Computed values

Crystal & Symmetry & Case & Theory & Remark & Result \\
\hline
Sb$_{2}$GaP$_{3}$ & R3 & lattice parameters set to In$_{2}$GaP$_{3}$ values & SCAN & - & density of states within about 0.4 eV of the Fermi level 0.410 states/eV per atom \\
Y-Pd-Ga compound Y$_{2}$PdGa & Fm$\bar{3}$m & Pd$_{Ga}^{×}$ defect, 32 atoms per supercell & mBEEF & - & density of states within about 0.4 eV of the Fermi level 0.557 states/eV per atom \\
Hf-Pd compound HfPd$_{3}$ & Pm$\bar{3}$m & - & DFT-r2SCAN & doubtful & density of states within about 0.4 eV of the Fermi level 0.478 states/eV per atom \\
HfCo6Ge4Si2 & P312 & Pb substituting for Ge (site 1 of 3), 1 in 12 & OFR2 & doubtful: the cells may differ in a second way, such as a distortion that only some of them made, so their differences needn't come from the stated change & density of states within about 0.4 eV of the Fermi level 0.619 states/eV per atom \\
Cr-Ru-Mg-Zn compound CrRu$_{2}$MgZn & Pmmn & - & DFT-PBEsol & - & density of states within about 0.4 eV of the Fermi level 0.782 states/eV per atom \\
Y2Pt2Bi & P4/mbm & - & r2SCAN+SOC & doubtful & density of states within about 0.4 eV of the Fermi level 0.404 states/eV per atom \\
RuRhNi2Cu8 & I4/mmm & - & DFT-r2SCAN & - & density of states within about 0.4 eV of the Fermi level 0.709 states/eV per atom; shear modulus (Hill average) 60.44 GPa; Young's modulus (Hill average) 163.5 GPa; elastic constant C11 240.3 GPa; elastic constant C12 151.0 GPa; elastic constant C13 169.4 GPa \\
zirconium niobium palladium antimonide (ZrNbPd$_{12}$Sb$_{2}$) & I4/mmm & +1.6% strain applied along the [100] axis & N12 & - & density of states within about 0.4 eV of the Fermi level 0.513 states/eV per atom \\
Pd-Au compound Pd$_{3}$Au$_{8}$ & C2/m & Cd$_{Au}$ defect (site 3 of 4), site fraction 1/24 & DFT-PBEsol & - & density of states within about 0.4 eV of the Fermi level 0.322 states/eV per atom \\
MoWCoNi$_{2}$Si$_{4}$ & C2 & under 8 GPa pressure & r2SCAN+SOC & - & density of states within about 0.4 eV of the Fermi level 0.439 states/eV per atom \\
Zr4C2NO & Imma & - & DFT-r2SCAN & - & density of states within about 0.4 eV of the Fermi level 0.261 states/eV per atom; energy relative to the Cmmm order -20.28 meV/atom \\
Mn-Fe-Pt-Ni compound MnFePt$_{2}$Ni$_{2}$ & P1 & Au$_{Ni}$ defect, site fraction 1/8 & DFT-r2SCAN & doubtful & density of states within about 0.4 eV of the Fermi level 0.859 states/eV per atom; spin polarisation near the Fermi level -16.40 %; net spin moment of the cell 2.463 μB; largest spin moment on one atom 3.908 μB \\
Cu-Ag-In compound Cu$_{3}$Ag$_{3}$In$_{2}$ & R$\bar{3}$m & SL with (m, n) = (2, 2) & SG4 & - & density of states within about 0.4 eV of the Fermi level 0.299 states/eV per atom \\
cobalt lithium gallium germanide (Co$_{4}$LiGaGe$_{2}$) & P4/nmm & SL with (m, n) = (2, 2) & optPBE-vdW & - & density of states within about 0.4 eV of the Fermi level 0.609 states/eV per atom; spin polarisation near the Fermi level 5.73 %; largest spin moment on one atom 0.441 μB \\
Zr-Cr-Mn-Co compound Zr$_{2}$CrMnCo$_{2}$ & Cmcm & +3% equibiaxial strain in (100) & HSEsol & - & density of states within about 0.4 eV of the Fermi level 0.372 states/eV per atom; spin polarisation near the Fermi level 12.49 %; largest spin moment on one atom 3.406 μB \\
TaNbC2 & C2/m & R-3m order & SCAN & - & density of states within about 0.4 eV of the Fermi level 0.319 states/eV per atom \\